First-principles data

KAg2VO4 (space group I-42m, #121) / r²SCAN / volume of the unit cell 243.0 Å³ / number of atoms in the cell 16 / volume per atom 15.19 Å³
Y3HfN4 (space group Cmmm, #65) / r²SCAN / volume of the conventional unit cell (Z = 2) 218.9 Å³
YTiGe (space group P4/nmm, #129) / MACE-MPA-0 (machine-learned potential) / unit cell volume (Z = 2) 125.4 Å³
Cd(VO)2(PO4)2 (space group Fdd2, #43) / r²SCAN+U / volume of the conventional unit cell (Z = 8) 1313 Å³ / volume per atom 10.94 Å³
Sc2WO5 (space group C2/m, #12) / r²SCAN / conventional cell volume (32 atoms) 370.6 Å³
NbWAl6 (space group P4/mmm, #123) / r²SCAN+SOC / conventional cell volume (8 atoms) 122.5 Å³ / volume per atom 15.31 Å³
InGaAl2P4 (space group P-4m2, #115) / r²SCAN / unit cell volume 173.4 Å³ / number of formula units Z 1
ordered Zn0.5Cd0.25Hg0.25S0.75Se0.25 (space group Pm, #6) / r²SCAN+D4 / unit cell volume (8 atoms) 183.6 Å³
ordered InTe0.375Se0.375S0.25 (space group P3m1, #156) / MACE-MPA-0+D3(BJ) (machine-learned potential) / unit-cell volume 501.5 Å³ / number of atoms in the cell 16
Ta2NbGe6 (space group C222, #21) / PET-OMat-S (machine-learned potential) / volume of the conventional unit cell (Z = 2) 296.3 Å³
Cd2SSe (space group P3m1) / revPBE+D3(BJ) / unit cell volume 107.3 Å³ / number of formula units Z 1
Hf2VPt (space group P4/mmm, #123) / PET-OMAD-S (machine-learned potential) / conventional cell volume (Z = 1) 69.49 Å³
TlTaF6 (space group R-3, #148) / HSE / unit cell volume (hexagonal axes, 24 atoms) 441.1 Å³ / volume per atom 18.38 Å³
PbGeSi2O8 (space group P3m1, #156) / PET-OMat-S (machine-learned potential) / unit cell volume (12 atoms) 259.4 Å³
B1 magnesium telluride / GGA-PBEsol / unit-cell volume (8 atoms) 206.0 Å³
SrZnGe (space group P-6m2, #187) / r²SCAN / unit cell volume 73.98 Å³ / number of atoms in the cell 3 / volume per atom 24.66 Å³
ordered InSe0.25S1.75 (space group Cm, #8) / HSE06+D3(BJ) / unit cell volume 531.0 Å³ / number of atoms in the cell 24
ZnSe (space group R3m) / Stillinger-Weber (force field) / volume of the unit cell (hexagonal axes) 546.6 Å³ / number of atoms in the cell 24 / volume per atom 22.77 Å³
In3Ga4P7 (space group R3m, #160) / PET-OMat-S+D3(BJ) (machine-learned potential) / unit cell volume (hexagonal axes, Z = 3) 943.1 Å³ / volume per atom 22.45 Å³
ordered Zr0.5Ti0.5Se0.5S1.5 (space group Amm2, #38) / GGA-PBEsol / unit cell volume 258.6 Å³ / number of atoms in the cell 12
TiAgCuSn (space group F-43m, #216) / r²SCAN / unit-cell volume (16 atoms) 268.8 Å³ / volume per atom 16.80 Å³
fluorite-type purple plague / PET-OMAD-S (machine-learned potential) / cell volume (12 atoms) 216.5 Å³ / volume per atom 18.04 Å³
RuRh3 (space group I4/mmm) / HSE / cell volume (Z = 2) 107.2 Å³
α-cristobalite-like carbon dioxide / GGA-PBEsol / unit cell volume (Z = 4) 90.61 Å³